DFT results

Q: What does PBEsol+DMFT give for Y₂RuCo(110) (Fm3̄m) (film thickness 7.1 Å)?
A: The electronic specific heat coefficient is 32.296 mJ/(mol K²).